{"compound": "Tl₂SnSeTe", "space_group": "P2₁/m, No. 11", "method": "MS2", "volume of the conventional unit cell (10 atoms) [Å³]": 323.8, "volume per atom [Å³]": 32.38}
{"compound": "Zn2InAlO5", "space_group": "P63/mmc", "method": "r2SCAN", "volume of the conventional unit cell [Å³]": 204.3, "number of formula units Z": 2}
{"compound": "Sn₂Ge₃Si₃", "space_group": "P3m1, No. 156", "method": "SevenNet-l3i5 (machine-learned potential)", "volume of the conventional unit cell (8 atoms) [Å³]": 200.7}
{"compound": "K3AuSeS", "space_group": "R3c", "method": "PET-OMAD-S (machine-learned potential)", "volume of the conventional unit cell (hexagonal axes, Z = 6) [Å³]": 1168, "volume per atom [Å³]": 32.44}
{"compound": "PbZn3Te2Se2", "space_group": "Cmm2", "method": "r2SCAN", "volume of the conventional unit cell [Å³]": 451.4, "number of atoms in the cell": 16}
{"compound": "La-Ir-Zn compound LaIr₂Zn₂", "space_group": "I4/mmm, No. 139", "method": "r2SCAN", "volume of the conventional unit cell (10 atoms) [Å³]": 189.6}
{"compound": "Cd4SnS5", "space_group": "I4/mmm", "method": "HSEsol", "volume of the conventional unit cell (20 atoms) [Å³]": 406.7, "volume per atom [Å³]": 20.33}
{"compound": "Ti-Nb-Mn compound TiNbMn₄", "space_group": "F4̄3m, No. 216", "method": "PBEsol", "volume of the conventional unit cell (24 atoms) [Å³]": 299.7, "volume per atom [Å³]": 12.49}